Calculations on Os2ZrSn (No. 225) with r2SCAN yield a volumetric mass density of 14.45 g/cm³, an energy relative to competing phases of 56 meV/atom and a cohesive energy E_c of 6.52 eV per atom. With r2SCAN, we obtain for CsCuO (No. 63) a volumetric mass density of 4.51 g/cm³, an energy relative to competing phases of -59 meV/atom and a cohesive energy E_c of 3.54 eV per atom. With r2SCAN, we obtain for lithium metaarsenate (No. 161) (spin-unpolarized) a volumetric mass density of 5.07 g/cm³ and a cohesive energy E_c of 4.16 eV per atom. Measurements on LiAsO3 (C2/c) find a density of 3.66 g/cm³ (single crystal, pycnometry). With r2SCAN+rVV10, we obtain for Ba2ThC6 (No. 65) a volumetric mass density of 5.31 g/cm³, an energy relative to competing phases of 58 meV/atom, a cohesive energy E_c of 6.50 eV per atom and an electronic density of states at the Fermi level N(E_F) of 0.23 per eV per atom. Calculations on wurtz-stannite copper zinc silicon sulfide with PBE yield a volumetric mass density of 3.94 g/cm³ and a cohesive energy E_c of 3.68 eV per atom. Measurements on it find a density of 3.94 g/cm³ (orthorhombic). With r2SCAN, we obtain for CsNbWO6 (No. 9) a volumetric mass density of 5.92 g/cm³, an energy relative to competing phases of -33 meV/atom and a cohesive energy E_c of 6.22 eV per atom. Calculations on BaPtO3 (P63/mmc) with r2SCAN yield a volumetric mass density of 8.24 g/cm³, an energy relative to competing phases of 43 meV/atom and a cohesive energy E_c of 4.92 eV per atom. With r2SCAN, we obtain for LaRhGe (P4/nmm) a volumetric mass density of 7.90 g/cm³, a cohesive energy E_c of 5.35 eV per atom and an electronic density of states at the Fermi level N(E_F) of 0.52 per eV per atom. With r2SCAN, we obtain for KInH3 (Pm-3m) a volumetric mass density of 3.47 g/cm³, an energy relative to competing phases of 149 meV/atom, a cohesive energy E_c of 2.09 eV per atom and an electronic density of states at the Fermi level N(E_F) of 0.12 per eV per atom. Calculations on Ag2TeS3 (No. 2) with r2SCAN+rVV10 yield a volumetric mass density of 5.90 g/cm³, an energy relative to competing phases of 23 meV/atom and a cohesive energy E_c of 3.07 eV per atom. Calculations on Os2TaGa (No. 225) with r2SCAN yield a volumetric mass density of 17.59 g/cm³, an energy relative to competing phases of -101 meV/atom, a cohesive energy E_c of 7.15 eV per atom and an electronic density of states at the Fermi level N(E_F) of 0.04 per eV per atom. Calculations on PbInIBr2 (No. 2) with BEEF-vdW yield a volumetric mass density of 4.56 g/cm³. With r2SCAN+rVV10, we obtain for CsAgSi2Cl6 (Fm-3m) a volumetric mass density of 3.37 g/cm³, an energy relative to competing phases of 494 meV/atom, a cohesive energy E_c of 3.06 eV per atom and an electronic density of states at the Fermi level N(E_F) of 0.11 per eV per atom. With rev-vdW-DF2, we obtain for Ge2H7Cl3 (No. 1) a volumetric mass density of 1.95 g/cm³ and an energy relative to competing phases of 106 meV/atom. Calculations on Na3Mn4O8 (No. 12) with PBE yield a volumetric mass density of 4.21 g/cm³ and a cohesive energy E_c of 4.59 eV per atom. Calculations on PbLuO2Br (Cmcm) with r2SCAN+rVV10 yield a volumetric mass density of 8.56 g/cm³, an energy relative to competing phases of 184 meV/atom and a cohesive energy E_c of 5.35 eV per atom.